DFT results

r²SCAN run on Sr2BN2Br (R-3m) finished: vib. entropy (50 K) = 22.8 J/(mol K), vib. entropy (100 K) = 62.4 J/(mol K), vib. entropy (200 K) = 124.8 J/(mol K), vib. entropy (298 K) = 169.8 J/(mol K), vib. entropy (600 K) = 258.6 J/(mol K), vib. entropy (1000 K) = 330.0 J/(mol K)
r²SCAN run on Pt6Zn8Ga (R-3) finished: energy above hull (E_hull) = 85 meV per atom, cohesive energy per atom = 3.74 eV atom⁻¹, DOS at the Fermi level = 0.36 per eV per atom, unenhanced Sommerfeld coefficient γ = 12.8 mJ/(mol K²), ρ_calc = 12.14 g/cm3, DFT+SOC formation energy = -0.464 eV atom⁻¹